r2SCAN+rVV10 shifted to the HSE06 gap run on C11H16N2O2SiW in P-1 finished: absorption threshold for vertical transitions at α = 1 μm⁻¹ = 3.10 eV, calculated absorption onset relative to the band gap = 0.03 eV, absorption threshold for vertical transitions at α = 10 μm⁻¹ = 3.23 eV, α_dir(589 nm) = 0.00 per μm, ideal solar cell efficiency for a 0.5 μm thick absorber with direct absorption only = 3.4 %
r2SCAN shifted to the HSE06 gap run on triclinic Rb-feldspar (AlRbSi3O8) finished: absorption threshold for vertical transitions at α = 1 μm⁻¹ = 7.76 eV, calculated absorption onset relative to the band gap = 0.96 eV, absorption threshold for vertical transitions at α = 10 μm⁻¹ = 8.82 eV, α_dir(589 nm) = 0.00 per μm, ideal solar cell efficiency for a 0.5 μm thick absorber with direct absorption only = 0.0 %
r2SCAN+rVV10 shifted to the HSE06 gap run on RbTl2IF2 in P21/m finished: absorption threshold for vertical transitions at α = 1 μm⁻¹ = 3.87 eV, calculated absorption onset relative to the band gap = 0.28 eV, absorption threshold for vertical transitions at α = 10 μm⁻¹ = 3.99 eV, α_dir(589 nm) = 0.00 per μm, ideal solar cell efficiency for a 0.5 μm thick absorber with direct absorption only = 0.1 %
r2SCAN shifted to the HSE06 gap + SOC run on Rb3FrI4 in #65 finished: absorption threshold for vertical transitions at α = 1 μm⁻¹ = 4.49 eV, calculated absorption onset relative to the band gap = 0.04 eV, absorption threshold for vertical transitions at α = 10 μm⁻¹ = 5.39 eV, α_dir(589 nm) = 0.00 per μm, ideal solar cell efficiency for a 0.5 μm thick absorber with direct absorption only = 0.0 %
r2SCAN+rVV10 shifted to the HSE06 gap run on C8H23Cl2N3V in #9 finished: absorption threshold for vertical transitions at α = 1 μm⁻¹ = 5.92 eV, calculated absorption onset relative to the band gap = 1.67 eV, absorption threshold for vertical transitions at α = 10 μm⁻¹ = 5.99 eV, α_dir(589 nm) = 0.00 per μm, ideal solar cell efficiency for a 0.5 μm thick absorber with direct absorption only = 0.0 %
r2SCAN+U shifted to the HSE06 gap run on CoLa2GeO6 in #14 finished: absorption threshold for vertical transitions at α = 1 μm⁻¹ = 4.90 eV, calculated absorption onset relative to the band gap = 0.52 eV, absorption threshold for vertical transitions at α = 10 μm⁻¹ = 5.74 eV, α_dir(589 nm) = 0.00 per μm, ideal solar cell efficiency for a 0.5 μm thick absorber with direct absorption only = 0.0 %
r2SCAN shifted to the HSE06 gap run on K4Mg3F10 in I4/mmm finished: absorption threshold for vertical transitions at α = 1 μm⁻¹ = 9.28 eV, calculated absorption onset relative to the band gap = 0.20 eV, absorption threshold for vertical transitions at α = 10 μm⁻¹ = 10.41 eV, α_dir(589 nm) = 0.00 per μm, ideal solar cell efficiency for a 0.5 μm thick absorber with direct absorption only = 0.0 %
r2SCAN shifted to the HSE06 gap run on OsTiLaO6 in #149 finished: absorption threshold for vertical transitions at α = 1 μm⁻¹ = 2.85 eV, calculated absorption onset relative to the band gap = 0.08 eV, absorption threshold for vertical transitions at α = 10 μm⁻¹ = 3.20 eV, α_dir(589 nm) = 0.00 per μm, ideal solar cell efficiency for a 0.5 μm thick absorber with direct absorption only = 5.4 %
r2SCAN+rVV10 shifted to the HSE06 gap run on C7H16N2O4S in #2 finished: absorption threshold for vertical transitions at α = 1 μm⁻¹ = 6.14 eV, calculated absorption onset relative to the band gap = 0.12 eV, absorption threshold for vertical transitions at α = 10 μm⁻¹ = 7.80 eV, α_dir(589 nm) = 0.00 per μm, ideal solar cell efficiency for a 0.5 μm thick absorber with direct absorption only = 0.0 %
r2SCAN shifted to the HSE06 gap run on AcH(CN2) in #11 finished: absorption threshold for vertical transitions at α = 1 μm⁻¹ = 4.65 eV, calculated absorption onset relative to the band gap = 0.09 eV, absorption threshold for vertical transitions at α = 10 μm⁻¹ = 5.14 eV, α_dir(589 nm) = 0.00 per μm, ideal solar cell efficiency for a 0.5 μm thick absorber with direct absorption only = 0.0 %
r2SCAN shifted to the HSE06 gap run on TmNaS2 in #166 (remark: 4f levels left out) finished: absorption threshold for vertical transitions at α = 1 μm⁻¹ = 4.27 eV, calculated absorption onset relative to the band gap = 0.99 eV, absorption threshold for vertical transitions at α = 10 μm⁻¹ = 4.31 eV, α_dir(589 nm) = 0.00 per μm, ideal solar cell efficiency for a 0.5 μm thick absorber with direct absorption only = 0.0 %
r2SCAN+U shifted to the HSE06 gap run on Mg3MnO8B2 in #12 finished: absorption threshold for vertical transitions at α = 1 μm⁻¹ = 2.88 eV, calculated absorption onset relative to the band gap = 0.11 eV, absorption threshold for vertical transitions at α = 10 μm⁻¹ = 3.06 eV, α_dir(589 nm) = 0.00 per μm, ideal solar cell efficiency for a 0.5 μm thick absorber with direct absorption only = 5.7 %